Computed values

* Co2Si(100) [Pnma] deposited on Zn3Mo2O9(10-2) [P21/m]: r2SCAN+rVV10 (remark: this method failed a lab check: work of separation) work of separation 1.63 J/m²